C8H5ClN4 (space group #2), +1% biaxial strain parallel to (001)
functional: HSE06+BSE
binding energy E_b of the lowest-energy direct exciton: 2.007 eV

CuAcCl4 (space group #88)
functional: r2SCAN+rVV10 shifted to the HSE06 gap
E_onset (direct absorption, α = 1/μm): 4.59 eV
theoretical onset energy in excess of the band gap E_g: 0.09 eV
E_onset (direct absorption, α = 10/μm): 4.81 eV
direct contribution to the absorption coefficient at 589 nm: 0.00 per μm
η_max of an ideal 0.5 μm thick solar cell (direct transitions only): 0.0 %

melt-quenched amorphous Al25.9Si15.9O33.2N25
functional: r2SCAN+rVV10
remark: a learned potential made the glass
electronic dielectric constant: 3.26
static permittivity ε_s: 8.51

C12H10O2 (space group #2)
functional: r2SCAN+rVV10
stiffness matrix element C44: 5.8 GPa
stiffness matrix element C55: 9.4 GPa
stiffness matrix element C66: 8.6 GPa
stiffness matrix element C14: -1.3 GPa
stiffness matrix element C15: -2.2 GPa
stiffness matrix element C16: 5.3 GPa

CaTi2O4 (space group I41/a)
functional: r2SCAN+U
Neel temperature: 21 K
mean-field transition temperature T_MF: 75 K
T_CW: -73 K
magnon energy bandwidth: 40 meV
maximum spin-wave velocity: 13 km s⁻¹
lowest magnon velocity: 5.0 km s⁻¹

Bi2LiK5 (space group #194)
functional: r2SCAN+rVV10
ΔE_hull: 23 meV per atom
crystal binding energy relative to isolated atoms: 1.92 eV atom⁻¹
ρ: 3.07 g cm⁻³
ΔE_f with SOC: -0.500 eV atom⁻¹

defect chalcopyrite Ga2CdTe4 (space group #82)
functional: r2SCAN+rVV10
ρ: 5.66 g cm⁻³
E_compound − E_competing phases: -16 meV per atom
crystal binding energy relative to isolated atoms: 2.93 eV atom⁻¹
measured: density 5.77 g/cm³ (defect chalcopyrite)

V2SnSrO8 (space group #15), hydrogen in an interstitial position
functional: r2SCAN with HSE06 band edges
zero-phonon line for hole capture in charge state 0: 3.59 eV
reorganization energy for hole capture by the q = 0 defect: 0.96 eV
avg. phonon energy (h⁺ capture at q = 0): 93 meV
lower bound on the Huang–Rhys factor S for hole capture in charge state 0: 10.4
classical hole capture barrier (q = 0): 1.80 eV
photoluminescence peak energy for radiative recombination of a valence-band hole with the defect in charge state 0: 2.63 eV

ReW7Ba16O39N (space group #8)
functional: HSE06
cell volume per atom: 15.4 Å³ per atom

AlTe2 (space group #12)
functional: r2SCAN+rVV10
mean Bader charge on aluminum atoms: 1.92 e
mean Bader charge on tellurium atoms: -0.96 e

RbSeBr3 (space group P1)
functional: r2SCAN+rVV10
VB1–VB2 splitting: 0.12 eV

NaCaSiO4H (space group #4), vacancy on the sodium sublattice
functional: r2SCAN with HSE06 band edges
remark: further charges may be stable
emission bandwidth at room temperature for electron capture by a center of charge 0: 1.03 eV

B1 ScN
functional: r2SCAN
ΔE_hull: 0.0 meV per atom
crystal binding energy relative to isolated atoms: 6.59 eV atom⁻¹
ρ: 4.30 g cm⁻³
measured: cohesive energy 6.7 eV per atom (rock-salt), density 4.21 g/cm³ (cubic, theoretical (fully dense) density)

C6H16Cl2N2O3 (space group #4)
functional: r2SCAN+rVV10
CB effective mass m_e* at 22° from the a* direction: 0.97 m₀
effective electron mass at 22° to the c direction: 1.1 m₀
m_e* along b: 1.2 m₀

BiSnSr2P (space group #11)
functional: HSE06 with spin–orbit coupling
300 K conductivity-to-relaxation-time ratio (undoped): 0.00056 ×10¹⁸ per Ω m s
600 K conductivity-to-relaxation-time ratio (undoped): 0.082 ×10¹⁸ per Ω m s
900 K conductivity-to-relaxation-time ratio (undoped): 0.55 ×10¹⁸ per Ω m s

AgYbSe2 (space group #19)
functional: r2SCAN+rVV10
per-atom electron population of the occupied Ag(4d) states: 9.8
barycentre of the filled part of the Ag 4d band referenced to the Fermi energy: -3.54 eV
per-atom electron population of the occupied Yb(5d) states: 1.9
per-atom electron population of the occupied Yb(4f) states: 13.4
barycentre of the filled part of the Yb 4f band referenced to the Fermi energy: -1.28 eV
per-atom electron population of the occupied Se(4p) states: 4.7